| Formula | Space group | Method | Remark | Result |
|---|---|---|---|---|
| cubic Mg2TlCd | F-43m | r2SCAN meta-GGA | - | conventional cell volume 375.6 Å³; number of atoms in the cell 16 |
| monoclinic ordered Cd0.25Hg0.75Se0.25S0.5Te0.25 | Cm | vdW-DF3-opt1 | - | unit cell volume (16 atoms) 460.4 Å³ |
| tetragonal VW7 | P4/mmm | PET-OMAD-S (machine-learned potential) | - | cell volume 123.1 Å³; number of formula units Z 1 |
| Hg3ZnTe4 | Amm2 | r2SCAN meta-GGA | - | unit cell volume 539.9 Å³; number of atoms in the cell 16 |
| orthorhombic ScTaGa2 | Pmn21 | DFT (PBEsol) | - | unit cell volume 139.4 Å³; number of atoms in the cell 8 |
| monoclinic Li3TmBi2Se6 | C2/m | r2SCAN meta-GGA | - | volume of the unit cell 570.0 Å³; number of atoms in the cell 24; volume per atom 23.75 Å³ |
| orthorhombic SnGeSe2 | Pmc21 | rVV10 | - | unit-cell volume 215.4 Å³; number of formula units Z 2 |
| tetragonal La6InAgZn4 | I4/mmm | DFT (PBEsol) | - | conventional cell volume (Z = 2) 625.9 Å³; volume per atom 26.08 Å³ |
| orthorhombic Ta5Re6Si | Cmmm | N12 | - | unit-cell volume 371.5 Å³; number of atoms in the cell 24; volume per atom 15.48 Å³ |
| monoclinic Te4O4Se3S | Cm | r2SCAN+D3(BJ) | - | volume of the unit cell 482.6 Å³; number of formula units Z 2; volume per atom 20.11 Å³ |
| cubic Zr2MoCd | Fm-3m | r2SCAN meta-GGA | - | unit cell volume (16 atoms) 319.8 Å³ |
| tetragonal Pb2MoWO8 | I-4 | PET-OMAD-S (machine-learned potential) | - | cell volume V 354.9 Å³; number of formula units Z 2 |
| tetragonal VMnFeGa | P42/mmc | r2SCAN meta-GGA | doubtful: the cell isn't fully relaxed | unit cell volume (Z = 2) 98.70 Å³ |
| M'-LuTaO4 | - | optB88-vdW | - | volume of the conventional unit cell 145.4 Å³; number of formula units Z 2 |
| monoclinic Pb3S2Se | P21/m | r2SCAN meta-GGA | - | unit cell volume 331.0 Å³; number of atoms in the cell 12 |
| orthorhombic Y2Te3 | Cmcm | optB86b-vdW | - | cell volume 632.0 Å³; number of atoms in the cell 20 |
| tetragonal Na2InGaS4 | I-4 | DFT (PBEsol) | - | volume of the conventional unit cell 388.1 Å³; number of formula units Z 2; volume per atom 24.26 Å³ |
| orthorhombic ordered KAuSe1.5S0.5 | Amm2 | DFT (PBEsol) | - | cell volume V 421.7 Å³; number of atoms in the cell 16 |
| orthorhombic Pd2Ni3GeSi3 | Amm2 | PET-OMat-S (machine-learned potential) | - | unit cell volume 237.9 Å³; number of atoms in the cell 18 |
| SrCaNI | R3m | r2SCAN meta-GGA | - | conventional cell volume (hexagonal axes) 299.3 Å³; number of atoms in the cell 12; volume per atom 24.94 Å³ |
| tetragonal NdCo2Ge2 | I4/mmm | r2SCAN meta-GGA | - | cell volume V 166.5 Å³; number of formula units Z 2; volume per atom 16.65 Å³ |
| monoclinic Ga2AlAs3 | Cm | SevenNet-0 (machine-learned potential) | - | volume of the conventional unit cell (Z = 2) 284.3 Å³ |
| tetragonal Tl2MgH4 | I4/mmm | AM05 | - | volume of the unit cell 213.2 Å³; number of atoms in the cell 14 |
| orthorhombic Pd2PtSn3 | Cmcm | r2SCAN meta-GGA | - | unit cell volume 484.1 Å³; number of atoms in the cell 24 |